Simulation summary

HgCd3Te4 (space group Amm2) by PET-OMat-S (machine-learned potential) => κl,avg (300 K) 1.851 W/(m K), direction-averaged lattice contribution to the thermal conductivity at 300 K with every element isotopically pure 1.862 W/(m K)
In4Ga2P3Bi3 (space group Pmm2) by r²SCAN (remark: doubtful; metallic, and in good metals electrons carry most of the heat; the lattice part leaves out scattering by electrons, so may be too high) => κl,avg (300 K) 2.298 W/(m K), direction-averaged lattice contribution to the thermal conductivity at 300 K with every element isotopically pure 2.305 W/(m K)